Within PET-OMat-S+D3(BJ) (machine-learned potential), C13H10N4S5 in C2 (at 0.5 GPa) (remark: without LO-TO splitting) is found to have an ω_max(Γ) of 3192 1/cm. Within r²SCAN+rVV10, AgInGa4Te8 in C2 is found to have an rms vibrational amplitude of silver along a single axis at T = 298 K of 0.154 Å, an rms vibrational amplitude of indium along a single axis at T = 298 K of 0.122 Å, an rms vibrational amplitude of gallium along a single axis at T = 298 K of 0.123 Å and an rms vibrational amplitude of tellurium along a single axis at T = 298 K of 0.120 Å. Within DFT-r2SCAN, Ti6ZnAs2 in P-62m is found to have a Ti 3d orbital occupancy per atom of 3.0, a band center ε_3d − E_F of occupied Ti states of -1.35 eV, a Zn 3d orbital occupancy per atom of 9.9, a band center ε_3d − E_F of occupied Zn states of -7.38 eV, an As 4s orbital occupancy per atom of 1.6 and a band center ε_4s − E_F of occupied As states of -11.90 eV. MgHfAu2 in P4/mmm was studied in DFT-r2SCAN, where its Drude plasma energy ħΩ_p equals 6.50 eV, its root-mean-square Fermi velocity equals 7.94 ×10⁵ m/s, its λ × ρ_0 equals 9.70 ×10⁻¹⁶ Ω m², its lowest Drude plasma frequency equals 6.03 eV, its maximum Drude plasma frequency equals 6.72 eV and its ρλ along the most favorable axis equals 8.82 ×10⁻¹⁶ Ω m². Within strained cells' stresses (r²SCAN), half-Heusler ZrIrAs (temperature: 300, bands: hse06, carriers: holes, doping: 19) is found to have a P-wave modulus M as provided to AMSET of 260 GPa. Within DFT-HSE06, the (Sr_Hf–Sr_Hf) defect complex in ferroelectric orthorhombic hafnia (remark: the host may rearrange around Sr_Hf–Sr_Hf(+2)) is found to have a metastable ε(2+/+) − E_v of 0.67 eV and a metastable E_c − ε(2+/+) of 5.42 eV. Within DFT-r2SCAN, HfAu4Ga in Cmmm is found to have an enthalpy of formation of -0.37 eV/atom. Within DFT-r2SCAN, Nb3NiSi3 in C2/m is found to have a bulk elastic modulus of 208 GPa.